Simulation summary

(001)-oriented CHfN₂Ti₂ surface in Immm, 13.9 Å thick
functional: DFT (PBE)
mean distance to the closest neighbouring atom: 2.134 Å
vertical distance between the film's topmost and bottommost nuclei: 12.31 Å
shortest interatomic distance d_min: 2.053 Å

GeO₈Zr₃ in P-43m
functional: r2SCAN meta-GGA
static εr: 20